DFT results

r²SCAN + spin-orbit coupling predicts that valence-band holes in potassium hexahydroxoplumbate(IV) (K2Pb(OH)6) (space group #148) has a thermopower S with 1e+18 carriers/cm³ at 600 K of 835 uV/K, a thermopower S with 1e+19 carriers/cm³ at 600 K of 637 uV/K, a thermopower S with 1e+20 carriers/cm³ at 600 K of 439 uV/K and a thermopower S with 1e+21 carriers/cm³ at 600 K of 240 uV/K.